First-principles data

According to DFT-r2SCAN, LaFeAl11 (C2/m, #12) has an elastic constant (C46) of -10.3 GPa.
According to DFT-r2SCAN, YMg8Cu4 (I4/mmm, #139) has a bulk modulus of 60 GPa.
At the DFT-r2SCAN level, AgCuIrF6 (P42nm, #102) shows a states at Fermi level with spin-orbit coupling of 0.62 per eV per atom.
At the r²SCAN + spin-orbit coupling level, ZnP2N4 (R-3) shows a valence spin splitting of 0.00 meV, a valence spin splitting coefficient α of 0.00 eV Å, a conduction spin splitting of 0.00 meV and a conduction spin splitting coefficient α of 0.00 eV Å.
According to r²SCAN+rVV10, C10H6N6O3 (P-1, #2) has a nearest neighbours (C–H) of 1.08 Å, a nearest neighbours (N–N) of 1.12 Å, a nearest neighbours (O–N) of 1.23 Å, a nearest neighbours (C–O) of 1.24 Å and a nearest neighbours (C–N) of 1.31 Å.
According to r²SCAN+rVV10, C3H3BrN2 (P21/c, #14) has an electrons per atom (filled shells, C 2p) of 2.6, a band centre from the valence band top (filled shells, C 2p) of -5.07 eV, an electrons per atom (filled shells, H 1s) of 0.6, a band centre from the valence band top (filled shells, H 1s) of -7.24 eV, an electrons per atom (filled shells, N 2p) of 3.6 and a band centre from the valence band top (filled shells, N 2p) of -4.90 eV.
According to DFT-r2SCAN, CuAl2CrTi2S8 (Cm, #8) (600 K) has a lattice thermal conductivity (a) of 3.9 W/(m K), a lattice thermal conductivity (b) of 3.9 W/(m K) and a lattice thermal conductivity (c) of 3.8 W/(m K).
At the DFT-r2SCAN level, GeNb4Se8 (P63/mmc) shows a calculated band gap of 0.00 eV.